CaAc3 in Pm-3m / PBE / conventional cell volume 176.5 Å³ / number of atoms in the cell 4 / volume per atom 44.13 Å³
Sn3Mn4Sr4Ge in I4mm / PBEsol (remark: not the ground state) / volume of the unit cell 611.1 Å³ / number of formula units Z 2